Calculations on AuSb<sub>2</sub>H<sub>4</sub>F<sub>16</sub> [P-1] with r²SCAN+rVV10 yield a stiffness coefficient c<sub>45</sub> of 1.9 GPa, a stiffness coefficient c<sub>46</sub> of 0.1 GPa and a stiffness coefficient c<sub>56</sub> of -2.4 GPa.